{"formula": "Pt2Ga", "sg": "P63/mmc", "xc": "r²SCAN", "density of states at the Fermi energy [per eV per atom]": 0.23}
{"formula": "Ni15Zn4Al", "sg": "P4/mmm", "xc": "r²SCAN", "density of states at the Fermi energy [per eV per atom]": 0.63}
{"formula": "ZrNi3Ga2", "sg": "P63/mmc", "xc": "r²SCAN", "density of states at the Fermi energy [per eV per atom]": 0.52}
{"formula": "Sr2Pt4Ga3P", "sg": "P-4m2", "xc": "r²SCAN", "density of states at the Fermi energy [per eV per atom]": 0.41}
{"formula": "HfCo2Cu", "sg": "P4/mmm", "xc": "r²SCAN", "density of states at the Fermi energy [per eV per atom]": 0.39}
{"formula": "Cu4Ag3Au2", "sg": "C2/m", "xc": "r²SCAN", "density of states at the Fermi energy [per eV per atom]": 0.27}
{"formula": "Sr2Pd5Cu2Bi", "sg": "P4/mbm", "xc": "r²SCAN", "density of states at the Fermi energy [per eV per atom]": 0.20}
{"formula": "CoRhIrPt", "sg": "P4mm", "xc": "r²SCAN", "density of states at the Fermi energy [per eV per atom]": 1.03}
{"formula": "CaEuFeNbO6", "sg": "F-43m", "xc": "r2SCAN+U", "density of states at the Fermi energy [per eV per atom]": 0.14}
{"formula": "Sr2N", "sg": "R-3m", "xc": "r2SCAN+rVV10", "density of states at the Fermi energy [per eV per atom]": 0.29}
{"formula": "BaPd2Si", "sg": "Pnma", "xc": "r²SCAN", "density of states at the Fermi energy [per eV per atom]": 0.28}
{"formula": "Mg8In2Sb", "sg": "C2/m", "xc": "r²SCAN", "density of states at the Fermi energy [per eV per atom]": 0.40}
{"formula": "TaFe4Pd", "sg": "F-43m", "xc": "r²SCAN", "density of states at the Fermi energy [per eV per atom]": 0.33}